DFT results

Within r2SCAN+U, Rb2MgMnF6 [Fm-3m] is found to have a unit cell volume of 570.4 Å³ and a number of atoms in the cell of 40.
AgPS [Pnma] was studied in SevenNet-0 (machine-learned potential), where its unit cell volume equals 262.5 Å³ and its number of atoms in the cell equals 12.
Within PBE, titanium (Ti) [Cmcm] is found to have a unit cell volume of 69.18 Å³, a number of atoms in the cell of 4 and a volume per atom of 17.29 Å³.
NiPrSi [I4₁md] was studied in HISS, where its unit cell volume (Z = 4) equals 233.3 Å³.
MoTh₂N₃ [Immm] was studied in r2SCAN, where its unit cell volume equals 182.4 Å³ and its number of atoms in the cell equals 12.
GaCuSi [P4/nmm] was studied in PBE, where its unit cell volume equals 97.77 Å³, its number of atoms in the cell equals 6 and its volume per atom equals 16.29 Å³.
CdSr₂PAs [Cmc2₁] was studied in PET-MAD-S 1.6+D3(BJ) (machine-learned potential), where its unit cell volume equals 546.7 Å³ and its number of formula units Z equals 4.
Within LDA, NiCoSi₄ [P4/mmm] is found to have a unit cell volume (6 atoms) of 74.66 Å³ and a volume per atom of 12.44 Å³.
IrCeNaH₆ [F4̄3m] was studied in r2SCAN, where its unit cell volume (36 atoms) equals 393.5 Å³.
Within r2SCAN+rVV10, nickel(II) telluride (NiTe) [R3̄m] is found to have a unit cell volume (hexagonal axes) of 236.9 Å³, a number of atoms in the cell of 12 and a volume per atom of 19.74 Å³.
Within r2SCAN, silicon carbide (SiC) [P6₃/mmc] is found to have a unit cell volume of 33.24 Å³, a number of atoms in the cell of 4 and a volume per atom of 8.309 Å³.
SnTiPb₂O₆ [Fm3̄m] was studied in BLYP, where its unit cell volume equals 553.1 Å³, its number of atoms in the cell equals 40 and its volume per atom equals 13.83 Å³.